Formula & Symmetry & Method & Result \\
\hline
SrAl₂Te₄ & I422, No. 97 & r2SCAN+rVV10 & main component Vzz of the EFG tensor at Sr 1.46 ×10²¹ V/m²; EFG asymmetry parameter η at the Sr site 0.00; absolute value of eQV_zz/h at the strontium nucleus 10.7 MHz; highest NQR transition frequency for Sr 1.79 MHz; main component Vzz of the EFG tensor at Al 0.41 ×10²¹ V/m²; EFG asymmetry parameter η at the Al site 0.25 \\
Li₇H₅O & Cmcm, No. 63 & r²SCAN & main component Vzz of the EFG tensor at O -3.72 ×10²¹ V/m²; EFG asymmetry parameter η at the O site 0.70; absolute value of eQV_zz/h at the oxygen nucleus 2.30 MHz; highest NQR transition frequency for O 0.639 MHz \\
YRu₂SiC & Cmcm, No. 63 & r²SCAN & main component Vzz of the EFG tensor at Y -1.12 ×10²¹ V/m²; EFG asymmetry parameter η at the Y site 0.42; main component Vzz of the EFG tensor at Ru -8.42 ×10²¹ V/m²; EFG asymmetry parameter η at the Ru site 0.52; absolute value of eQV_zz/h at the ruthenium nucleus 93.7 MHz; highest NQR transition frequency for Ru 26.8 MHz \\
Zr₄Co₃Cu & Pmm2, No. 25 & r²SCAN & main component Vzz of the EFG tensor at Cu 4.98 ×10²¹ V/m²; EFG asymmetry parameter η at the Cu site 0.40; absolute value of eQV_zz/h at the copper nucleus 26.5 MHz; highest NQR transition frequency for Cu 13.6 MHz \\
Sc6As2Se3S & C2/m & r²SCAN & main component Vzz of the EFG tensor at As 0.50 ×10²¹ V/m²; EFG asymmetry parameter η at the As site 0.75; absolute value of eQV_zz/h at the arsenic nucleus 3.74 MHz; highest NQR transition frequency for As 2.04 MHz; main component Vzz of the EFG tensor at S -0.63 ×10²¹ V/m²; EFG asymmetry parameter η at the S site 0.90 \\
LaAsOSe₂ & P4/nmm, No. 129 & r2SCAN+rVV10 & main component Vzz of the EFG tensor at La 6.88 ×10²¹ V/m²; EFG asymmetry parameter η at the La site 0.00; absolute value of eQV_zz/h at the lanthanum nucleus 34.3 MHz; highest NQR transition frequency for La 7.35 MHz; main component Vzz of the EFG tensor at As -9.97 ×10²¹ V/m²; EFG asymmetry parameter η at the As site 0.00 \\
Mg₃Cu₄P₄ & Immm, No. 71 & r²SCAN & main component Vzz of the EFG tensor at Cu 0.89 ×10²¹ V/m²; EFG asymmetry parameter η at the Cu site 0.93; absolute value of eQV_zz/h at the copper nucleus 4.76 MHz; highest NQR transition frequency for Cu 2.70 MHz \\
MgNiAu₆ & P4/mmm, No. 123 & r²SCAN & main component Vzz of the EFG tensor at Mg -0.13 ×10²¹ V/m²; EFG asymmetry parameter η at the Mg site 0.00; absolute value of eQV_zz/h at the magnesium nucleus 0.624 MHz; highest NQR transition frequency for Mg 0.187 MHz; main component Vzz of the EFG tensor at Ni -0.65 ×10²¹ V/m²; EFG asymmetry parameter η at the Ni site 0.00 \\
La₃Pd₂Cu₉ & Immm, No. 71 & r²SCAN & main component Vzz of the EFG tensor at Pd -4.07 ×10²¹ V/m²; EFG asymmetry parameter η at the Pd site 0.53; absolute value of eQV_zz/h at the palladium nucleus 64.9 MHz; highest NQR transition frequency for Pd 18.6 MHz \\
Y₄Ge₂N & I4/mmm, No. 139 & r²SCAN & main component Vzz of the EFG tensor at Ge -5.57 ×10²¹ V/m²; EFG asymmetry parameter η at the Ge site 0.00; absolute value of eQV_zz/h at the germanium nucleus 26.4 MHz; highest NQR transition frequency for Ge 4.40 MHz; main component Vzz of the EFG tensor at N 3.93 ×10²¹ V/m²; EFG asymmetry parameter η at the N site 0.00 \\
Li₅Co₂MnO₈ & P1, No. 1 & r2SCAN+U & main component Vzz of the EFG tensor at Mn 1.75 ×10²¹ V/m²; EFG asymmetry parameter η at the Mn site 0.81; absolute value of eQV_zz/h at the manganese nucleus 13.9 MHz; highest NQR transition frequency for Mn 3.81 MHz \\
KCd₂Zn₂As₂P & R-3m, No. 166 & r²SCAN & main component Vzz of the EFG tensor at Zn 12.2 ×10²¹ V/m²; EFG asymmetry parameter η at the Zn site 0.00; absolute value of eQV_zz/h at the zinc nucleus 36.1 MHz; highest NQR transition frequency for Zn 10.8 MHz; main component Vzz of the EFG tensor at As 2.00 ×10²¹ V/m²; EFG asymmetry parameter η at the As site 0.00 \\
Zr4AgIn & Cmmm & r²SCAN & main component Vzz of the EFG tensor at Ag -7.07 ×10²¹ V/m²; EFG asymmetry parameter η at the Ag site 0.07; main component Vzz of the EFG tensor at In -13.1 ×10²¹ V/m²; EFG asymmetry parameter η at the In site 0.07; absolute value of eQV_zz/h at the indium nucleus 244 MHz; highest NQR transition frequency for In 40.6 MHz \\
LaHfNbIr₂ & I-4m2, No. 119 & r²SCAN & main component Vzz of the EFG tensor at La 7.66 ×10²¹ V/m²; EFG asymmetry parameter η at the La site 0.00; absolute value of eQV_zz/h at the lanthanum nucleus 38.1 MHz; highest NQR transition frequency for La 8.17 MHz; EFG asymmetry parameter η at the Hf site 0.00 \\
SrSnS₂ & Pmn2₁, No. 31 & r2SCAN+rVV10 & main component Vzz of the EFG tensor at Sr 2.27 ×10²¹ V/m²; EFG asymmetry parameter η at the Sr site 0.60; absolute value of eQV_zz/h at the strontium nucleus 16.7 MHz; highest NQR transition frequency for Sr 2.71 MHz; main component Vzz of the EFG tensor at Sn 6.78 ×10²¹ V/m²; EFG asymmetry parameter η at the Sn site 0.43 \\
CaCu3Ga5 & Cmcm & r²SCAN & main component Vzz of the EFG tensor at Ca -0.51 ×10²¹ V/m²; EFG asymmetry parameter η at the Ca site 0.63; absolute value of eQV_zz/h at the calcium nucleus 0.507 MHz; highest NQR transition frequency for Ca 0.104 MHz \\
Al₂Ge₂O₇ & C2/m, No. 12 & r²SCAN & main component Vzz of the EFG tensor at Al -1.27 ×10²¹ V/m²; EFG asymmetry parameter η at the Al site 0.91; absolute value of eQV_zz/h at the aluminum nucleus 4.50 MHz; highest NQR transition frequency for Al 1.21 MHz; main component Vzz of the EFG tensor at Ge 4.95 ×10²¹ V/m²; EFG asymmetry parameter η at the Ge site 0.39 \\
Co₃Si₇ & Im-3m, No. 229 & r²SCAN & main component Vzz of the EFG tensor at Co -0.009 ×10²¹ V/m²; EFG asymmetry parameter η at the Co site 0.00; absolute value of eQV_zz/h at the cobalt nucleus 0.094 MHz; highest NQR transition frequency for Co 0.020 MHz \\
CaNi₂Cu₁₀ & Fmmm, No. 69 & r²SCAN & main component Vzz of the EFG tensor at Ca -0.75 ×10²¹ V/m²; EFG asymmetry parameter η at the Ca site 0.10; absolute value of eQV_zz/h at the calcium nucleus 0.743 MHz; highest NQR transition frequency for Ca 0.159 MHz; main component Vzz of the EFG tensor at Ni -1.86 ×10²¹ V/m²; EFG asymmetry parameter η at the Ni site 0.76 \\
CaMg₃Cu & Cmmm, No. 65 & r²SCAN & main component Vzz of the EFG tensor at Ca -0.86 ×10²¹ V/m²; EFG asymmetry parameter η at the Ca site 0.75; absolute value of eQV_zz/h at the calcium nucleus 0.851 MHz; highest NQR transition frequency for Ca 0.171 MHz; main component Vzz of the EFG tensor at Cu -1.25 ×10²¹ V/m²; EFG asymmetry parameter η at the Cu site 0.90 \\
Ni12Ge3Sb & P4/mmm & r²SCAN & main component Vzz of the EFG tensor at Sb 3.51 ×10²¹ V/m²; EFG asymmetry parameter η at the Sb site 0.00; absolute value of eQV_zz/h at the antimony nucleus 46.1 MHz; highest NQR transition frequency for Sb 13.8 MHz \\
Sr₂BiInO₆ & P2₁/c, No. 14 & r²SCAN & main component Vzz of the EFG tensor at Sr -5.16 ×10²¹ V/m²; EFG asymmetry parameter η at the Sr site 0.30; absolute value of eQV_zz/h at the strontium nucleus 38.1 MHz; highest NQR transition frequency for Sr 6.30 MHz; main component Vzz of the EFG tensor at Bi 3.09 ×10²¹ V/m²; EFG asymmetry parameter η at the Bi site 0.73 \\
MgZr₄SnC₂ & P-6m2, No. 187 & r²SCAN & main component Vzz of the EFG tensor at C 0.13 ×10²¹ V/m²; EFG asymmetry parameter η at the C site 0.00 \\
CuNi₂Fe₃(PO₄)₆ & R3, No. 146 & r2SCAN+U & main component Vzz of the EFG tensor at Cu 1.37 ×10²¹ V/m²; EFG asymmetry parameter η at the Cu site 0.00; absolute value of eQV_zz/h at the copper nucleus 7.27 MHz; highest NQR transition frequency for Cu 3.63 MHz \\
Ba₃Fe₂RuO₉ & P-3m1, No. 164 & r2SCAN+U & main component Vzz of the EFG tensor at Fe 2.17 ×10²¹ V/m²; EFG asymmetry parameter η at the Fe site 0.00; main component Vzz of the EFG tensor at Ru -2.23 ×10²¹ V/m²; EFG asymmetry parameter η at the Ru site 0.00; absolute value of eQV_zz/h at the ruthenium nucleus 24.8 MHz; highest NQR transition frequency for Ru 7.45 MHz \\
C₆H₄Cl₂N₂O & C2/c, No. 15 & r2SCAN+rVV10 & main component Vzz of the EFG tensor at O -15.3 ×10²¹ V/m²; EFG asymmetry parameter η at the O site 0.08; absolute value of eQV_zz/h at the oxygen nucleus 9.49 MHz; highest NQR transition frequency for O 2.84 MHz \\
C₁₂H₁₁Br₂NO₂ & P-1, No. 2 & r2SCAN+rVV10 & main component Vzz of the EFG tensor at N -8.95 ×10²¹ V/m²; EFG asymmetry parameter η at the N site 0.14; absolute value of eQV_zz/h at the nitrogen nucleus 4.42 MHz; highest NQR transition frequency for N 3.47 MHz \\
Y₃Ir₃Zn & Cmcm, No. 63 & r²SCAN & main component Vzz of the EFG tensor at Zn 10.5 ×10²¹ V/m²; EFG asymmetry parameter η at the Zn site 0.43; absolute value of eQV_zz/h at the zinc nucleus 30.9 MHz; highest NQR transition frequency for Zn 8.95 MHz \\
spinel CdCr2O4 & Fd-3m & r2SCAN+U & main component Vzz of the EFG tensor at Cd 0.00 ×10²¹ V/m²; main component Vzz of the EFG tensor at Cr -2.51 ×10²¹ V/m²; EFG asymmetry parameter η at the Cr site 0.00; absolute value of eQV_zz/h at the chromium nucleus 9.10 MHz; highest NQR transition frequency for Cr 4.55 MHz; main component Vzz of the EFG tensor at O 0.55 ×10²¹ V/m² \\
AuU(PO4)2 & C2/m & r2SCAN+U & main component Vzz of the EFG tensor at P -3.48 ×10²¹ V/m²; EFG asymmetry parameter η at the P site 0.33 \\
ErU₂O₂S₃ & I4/mmm, No. 139 & r²SCAN & main component Vzz of the EFG tensor at O 0.95 ×10²¹ V/m²; EFG asymmetry parameter η at the O site 0.21; absolute value of eQV_zz/h at the oxygen nucleus 0.586 MHz; highest NQR transition frequency for O 0.174 MHz \\
La2MgNbO6 & P21/c & r²SCAN & main component Vzz of the EFG tensor at La -11.3 ×10²¹ V/m²; EFG asymmetry parameter η at the La site 0.41; absolute value of eQV_zz/h at the lanthanum nucleus 56.4 MHz; highest NQR transition frequency for La 11.9 MHz; main component Vzz of the EFG tensor at Mg -0.22 ×10²¹ V/m²; EFG asymmetry parameter η at the Mg site 0.96 \\